DFT results

r2SCAN predicts that intermetallic Co<sub>5</sub>Pd<sub>3</sub> (R-3m) has a unit-cell volume (hexagonal axes) of 301.7 Å³ and a number of atoms in the cell of 24.
CHGNet 0.3.0 (machine-learned potential) predicts that titanium vanadium oxide (TiVO<sub>4</sub>) (Pmn2<sub>1</sub>) has a unit cell volume (Z = 2) of 139.0 Å³ and a volume per atom of 11.58 Å³.
r2SCAN predicts that rubidium copper manganese sulfide (RbCuMnS<sub>2</sub>) (Cmme) has a unit-cell volume (20 atoms) of 427.8 Å³.
r2SCAN+D3(BJ) predicts that Sr<sub>2</sub>SCl<sub>2</sub> (C2/m) has a cell volume (10 atoms) of 297.0 Å³.